Simulation summary

| compound | symmetry | theory | remark | result |
|---|---|---|---|---|
| 3R-Lu2CCl2 | - | r2SCAN+SOC | The undoped crystal's own electrons and holes change the coefficient by 10 μV/K or more up to 10¹⁹ per cm³ at 900 K, and the second set's often at heavier doping and lower temperature too. Those values hang on the gap, and on giving electrons and holes the same relaxation time. r2SCAN usually makes a gap too narrow. HSE06 gives these bands a gap of 1.68 eV | undoped Seebeck coefficient with scattering by density of states (600 K) -973 μV/K; undoped Seebeck coefficient with scattering by density of states (900 K) -680 μV/K |
| La2GeI2 | R-3m | HSE06+SOC | - | undoped Seebeck coefficient with scattering by density of states (300 K) -162 μV/K; undoped Seebeck coefficient with scattering by density of states (600 K) -401 μV/K; undoped Seebeck coefficient with scattering by density of states (900 K) -353 μV/K |
| Ba3Co(CN)3 | P63/m | r2SCAN+SOC | The undoped crystal's own electrons and holes change the coefficient by 10 μV/K or more up to 10¹⁸ per cm³ at 600 K and up to 10¹⁹ at 900 K, and the second set's often at heavier doping and lower temperature too. Those values hang on the gap, and on giving electrons and holes the same relaxation time. r2SCAN usually makes a gap too narrow. HSE06 gives these bands a gap of 1.18 eV | undoped Seebeck coefficient with scattering by density of states (600 K) -575 μV/K; undoped Seebeck coefficient with scattering by density of states (900 K) -350 μV/K |
| Ti2Pt2InBi | I-42d | r2SCAN+SOC | The undoped crystal's own electrons and holes change the coefficient by 10 μV/K or more up to 10¹⁸ per cm³ at 600 K and up to 10¹⁹ at 900 K, and the second set's often at heavier doping and lower temperature too. Those values hang on the gap, and on giving electrons and holes the same relaxation time | undoped Seebeck coefficient with scattering by density of states (600 K) 463 μV/K; undoped Seebeck coefficient with scattering by density of states (900 K) 352 μV/K |
| ZnGaAlTe4 | I-4 | HSE06+SOC | - | undoped Seebeck coefficient with scattering by density of states (900 K) -553 μV/K |
| Li3As | P6_3/mmc | HSE06+SOC | - | undoped Seebeck coefficient with scattering by density of states (600 K) -732 μV/K; undoped Seebeck coefficient with scattering by density of states (900 K) -550 μV/K |
| RhSnS | P2_1/c | r2SCAN+SOC | The undoped crystal's own electrons and holes change the coefficient by 10 μV/K or more up to 10¹⁸ per cm³ at 300 K, up to 10¹⁹ at 600 K and up to 10²⁰ at 900 K, and the second set's often at heavier doping and lower temperature too. Those values hang on the gap, and on giving electrons and holes the same relaxation time. r2SCAN usually makes a gap too narrow. HSE06 gives these bands a gap of 0.53 eV | undoped Seebeck coefficient with scattering by density of states (300 K) 456 μV/K; undoped Seebeck coefficient with scattering by density of states (600 K) 266 μV/K; undoped Seebeck coefficient with scattering by density of states (900 K) 190 μV/K |
| C6H4N10S2Zn | C2/c | r2SCAN+SOC | The undoped crystal's own electrons and holes change the coefficient by 10 μV/K or more up to 10¹⁸ per cm³ at 900 K, and the second set's often at heavier doping and lower temperature too. Those values hang on the gap, and on giving electrons and holes the same relaxation time. r2SCAN usually makes a gap too narrow. HSE06 gives these bands a gap of 2.39 eV; The holes are so heavy that they may hop rather than move in bands, which the calculation assumes | undoped Seebeck coefficient with scattering by density of states (900 K) -532 μV/K |
| Ca2Mg2CuP3 | P6_3/mmc | HSE06+SOC | - | undoped Seebeck coefficient with scattering by density of states (900 K) 118 μV/K |
| SrYCuSe2S | Cmcm | r2SCAN+SOC | - | undoped Seebeck coefficient with scattering by density of states (900 K) -670 μV/K |